First-principles data

Task: estimate the r²SCAN+U result for YbCuW$_2$O$_8$ (space group P2/c, monoclinic) (remark: the magnetic order is undecided).
Answer: maximum local moment m$_{max}$ 0.73 μ_B, volume magnetization μ$_{0M}$ 0.08 T, modulus of the electron spin polarization P(E$_F$) 100 % and ferromagnetic stabilization energy relative to the lowest competing magnetic order -3 meV per magnetic atom

Q: What does r2SCAN give for TiSb (space group Fm$\bar{3}$m, cubic)?
A: The maximum local moment m$_{max}$ is 0.76 μ_B, the volume magnetization μ$_{0M}$ is 0.00 T, the modulus of the electron spin polarization P(E$_F$) is 0.00 % and the ferromagnetic stabilization energy relative to the lowest competing magnetic order is -39 meV per magnetic atom.

Task: estimate the r2SCAN result for Ce3EuErN5 (space group P-3m1) (remark: 4f moments left out; the magnetic order is undecided).
Answer: maximum local moment m$_{max}$ 6.52 μ_B, volume magnetization μ$_{0M}$ 0.61 T, modulus of the electron spin polarization P(E$_F$) 75 % and ferromagnetic stabilization energy relative to the lowest competing magnetic order 0.0 meV per magnetic atom

Task: estimate the r2SCAN result for orthorhombic perovskite SrTcO$_3$ (space group Pnma, orthorhombic).
Answer: maximum local moment m$_{max}$ 1.49 μ_B, volume magnetization μ$_{0M}$ 0.00 T and ferromagnetic stabilization energy relative to the lowest competing magnetic order -349 meV per magnetic atom
In the lab, SrTcO3 (Pnma) shows an ordered moment of 2.13 μB (orthorhombic perovskite, for Tc, 4 K).